compound; symmetry; system; functional; result
Ni1.5Zn0.5P2O7; C2/m; random alloy; HSE06; calculated bandgap energy 5.1 eV
Pd₇ZnSb₂; I4/mmm; -; r2SCAN; "unscreened Drude plasma frequency ħω_p 5.28 eV; unscreened plasma energy (minimum over polarisation directions) 4.69 eV; localized surface plasmon resonance quality factor −ε_1/ε_2 at 633 nm 0.40; total solar absorptance of an opaque surface 36 %; visible transmittance T_vis at a film thickness of 10 nm 25 %; width of the hyperbolic frequency range 0.00 eV"